First-principles data

| Crystal | Space group | System | Theory | Remark | Volume [Å³ per atom] |
|---|---|---|---|---|---|
| CeFeGe3 | I4mm | at 5 gigapascals | DFT-LDA | - | 16.5 |
| LiRuP2O6 | R3 | - | DFT (PBEsol) | doubtful | 17.0 |
| Co3Mn3Sn2O16 | Cm | - | r2SCAN+U | - | 10.7 |
| LaPr17Dy6O36 | P1 | - | r2SCAN meta-GGA | - | 17.1 |